{"compound": "VGe2Sb", "space_group": "P3m1", "method": "rev-vdW-DF2", "cell volume (12 atoms) [Å³]": 275.0}
{"compound": "InGa3C3", "space_group": "P-6m2", "method": "PET-OMat-S (machine-learned potential)", "volume of the unit cell [Å³]": 101.1, "number of atoms in the cell": 7}
{"compound": "trigonal Pb3Ge2Sn", "space_group": "P3m1, no. 156", "method": "PET-OMAD-S (machine-learned potential)", "cell volume V (6 atoms) [Å³]": 201.7}
{"compound": "Pb2Sn2SeSTe2", "space_group": "Pm", "method": "PET-MAD-S 1.6 (machine-learned potential)", "unit cell volume [Å³]": 248.9, "number of formula units Z": 1}
{"compound": "LaPt4Ga6", "space_group": "P-6m2", "method": "r2SCAN+rVV10", "volume of the unit cell (11 atoms) [Å³]": 188.0}
{"compound": "KAlC2O6", "space_group": "R-3", "method": "r2SCAN", "cell volume (hexagonal axes, 30 atoms) [Å³]": 341.5}
{"compound": "orthorhombic Ti5Re2Mo", "space_group": "Pmm2, no. 25", "method": "PET-OMAD-S (machine-learned potential)", "volume of the conventional unit cell (Z = 1) [Å³]": 124.1}
{"compound": "tetragonal HfZr4Se10", "space_group": "I4/m, no. 87", "method": "SevenNet-0 (machine-learned potential)", "unit cell volume (30 atoms) [Å³]": 711.9, "volume per atom [Å³]": 23.73}
{"compound": "VFe", "space_group": "Pm-3m", "method": "LDA", "unit-cell volume [Å³]": 22.19, "number of atoms in the cell": 2}
{"compound": "InGaBi2", "space_group": "P4/mmm", "method": "PBE", "cell volume (4 atoms) [Å³]": 112.4, "volume per atom [Å³]": 28.10}
{"compound": "half-Heusler HfRhBi", "method": "rSCAN", "volume of the unit cell (12 atoms) [Å³]": 260.4}
{"compound": "monoclinic In2Se5", "space_group": "C2/m, no. 12", "method": "r2SCAN+D3(BJ)", "conventional cell volume (Z = 2) [Å³]": 382.8}
{"compound": "InGaSb2", "space_group": "I-42d", "method": "HSE06", "cell volume [Å³]": 509.5, "number of atoms in the cell": 16, "volume per atom [Å³]": 31.85}
{"compound": "tetragonal RbKMg2P2", "space_group": "P4/nmm, no. 129", "method": "r2SCAN+rVV10", "unit cell volume [Å³]": 305.0, "number of formula units Z": 2, "volume per atom [Å³]": 25.42}
{"compound": "trigonal BaOsFeO6", "space_group": "P-31m, no. 162", "method": "PBEsol", "cell volume [Å³]": 257.3, "number of formula units Z": 2, "volume per atom [Å³]": 14.30}
{"compound": "rhombohedral Na2PbCl6", "space_group": "R-3, no. 148", "method": "r2SCAN+rVV10", "unit cell volume (hexagonal axes, Z = 3) [Å³]": 700.9}